DFT results

Crystal  Symmetry  Functional  Result
Ti4N4SO  Cm, No. 8  DFT (PBE)  unit cell volume (20 atoms) 343.4 Å³; volume per atom 17.17 Å³
MoTeO6  Pc, No. 7  DFT (r2SCAN)  unit-cell volume 193.1 Å³; number of formula units Z 2; volume per atom 12.07 Å³
Ni3PtZn4  Pmmm  DFT (r2SCAN)  unit cell volume 98.32 Å³; number of formula units Z 1
Ti2P4TeSe11  P1, No. 1  r²SCANh  volume of the conventional unit cell 543.6 Å³; number of formula units Z 1
CdI2-type GeI2  P-3m1  rVV10  cell volume (Z = 1) 110.0 Å³
InNbS3  P21/m  DFT-LDA  conventional cell volume 188.6 Å³; number of formula units Z 2
CuCoB2O5  P-1, No. 2  r²SCAN+U  unit cell volume (18 atoms) 178.7 Å³
ScSnH  P-6m2  DFT (r2SCAN)  cell volume V (3 atoms) 48.84 Å³